Simulation summary

zircon DyVO4 / BLYP / volume of the unit cell 335.5 Å³ / number of formula units Z 4
MnP-type NiSi in Pnma / PET-OMat-S (machine-learned potential) / unit cell volume 96.94 Å³ / number of atoms in the cell 8
MnZrSe3 in P21/m / r2SCAN+rVV10 / unit cell volume (Z = 2) 234.2 Å³ / volume per atom 23.42 Å³
BaAuNiF6 in C2 / r2SCAN meta-GGA / unit-cell volume (Z = 2) 304.7 Å³
Bi2ZnZrO6 in P-3m1 / r2SCAN+rVV10 / cell volume V (10 atoms) 166.5 Å³
AuCuSn2 in P-3m1 / DFT-LDA / volume of the conventional unit cell 79.16 Å³ / number of atoms in the cell 4 / volume per atom 19.79 Å³
TaNb3P4 in C2 / DFT (PBEsol) / cell volume 248.2 Å³ / number of atoms in the cell 16 / volume per atom 15.51 Å³
CsRbO2 in Imm2 / DFT (PBEsol) / volume of the conventional unit cell 187.8 Å³ / number of formula units Z 2